Sc3FeO (Pm-3m), -0.5% biaxial strain in the (111) plane | PBEsol+DMFT | electronic specific heat coefficient: 72.75 mJ/(mol K²)